{"compound": "C₁₇H₁₈N₂O₃", "space_group": "P1̄, No. 2", "method": "r2SCAN+rVV10", "average electron effective mass [mₑ]": 7.60}
{"compound": "Cs6PbBr8", "space_group": "R-3", "method": "r2SCAN+rVV10", "average electron effective mass [mₑ]": 3.50}
{"compound": "Y₂SeO₆", "space_group": "I4̄2m, No. 121", "method": "AM05", "average electron effective mass [mₑ]": 0.95}
{"compound": "BOS", "space_group": "P1", "method": "r2SCAN+rVV10", "average electron effective mass [mₑ]": 0.39}
{"compound": "LuTiNO2", "space_group": "I212121", "method": "HISS", "average electron effective mass [mₑ]": 0.70}
{"compound": "Cs₂SrSnBr₆", "space_group": "P4/mmm, No. 123", "method": "r2SCAN+rVV10", "average electron effective mass [mₑ]": 0.28}